Simulation summary

crystal & symmetry & functional & result \\
\hline
Ag$_{2}$C$_{2}$N$_{2}$TeS & Pmn2$_{1}$ & PET-MAD-S 1.6 (machine-learned potential) & unit cell volume (16 atoms) 368.4 Å³; volume per atom 23.03 Å³ \\
AgCuAlInTe$_{4}$ & I$\bar{4}$ & LDA & unit cell volume 457.7 Å³; number of formula units Z 2; volume per atom 28.61 Å³ \\
CsSrAlI$_{6}$ & P312 & rSCAN & unit cell volume 463.5 Å³; number of atoms in the cell 9 \\
CrGeTe$_{2}$ & P4/mmm & HSE06 & unit cell volume 99.00 Å³; number of atoms in the cell 4 \\
MgCo$_{2}$Pd$_{9}$ & I4/mmm & EAM (force field) & unit cell volume 702.1 Å³; number of formula units Z 4 \\
FePtCu & Imm2 & r²SCAN & unit cell volume (Z = 2) 78.90 Å³ \\
lead metastannate & P4mm & PBE & unit cell volume (Z = 1) 72.74 Å³ \\
AlW$_{7}$ & P4/mmm & MS-PBEl & unit cell volume 125.0 Å³; number of formula units Z 1 \\
Ti4NbGe3 & I4/mcm & PET-MAD-S 1.6 (machine-learned potential) & unit cell volume 517.8 Å³; number of formula units Z 4 \\
Th4AgAs3 & Pm-3m & r2SCAN+rVV10 & unit cell volume (Z = 1) 219.1 Å³ \\
MgTaN2 & R-3m & r²SCAN & unit cell volume (hexagonal axes) 124.4 Å³; number of atoms in the cell 12; volume per atom 10.37 Å³ \\
Mg$_{2}$CdS$_{2}$Te & Cmc2$_{1}$ & r²SCAN & unit cell volume (24 atoms) 635.6 Å³ \\